First-principles data

Formula  Space group  System  Theory  Average Hubbard interaction ⟨U⟩ by the linear-response (LR) method [eV]  Mean linear-response V (metal–ligand) [eV]  d-projected weight at the valence-band maximum (VBM) within PBEsol+U+V [%]
FeMgGe2O6  C2/c, No. 15  element: Fe  PBEsol+U+V  7.39  0.97  18